Within PET-OMAD-S (machine-learned potential), InAl2P2As (I-4m2, No. 119) is found to have a volume of 23 Å³ per atom. Within r2SCAN's bands with HSE06's correction to the gap (without spin-orbit coupling), SbAsTe3 (P-3m1, No. 164) (temperature: 300, doping: 18) is found to have a computed band gap of the bands used, negative for an overlap of 0.50 eV. Within PBE, tetragonal Ba2CuTeO6 is found to have a net magnetic moment of 0.0 μB per atom. Within PBE, SnSi7C8 (R3m, No. 160) (remark: doubtful: it includes the strain energy of another functional's geometry) is found to have a formation energy of 0.0 eV per atom.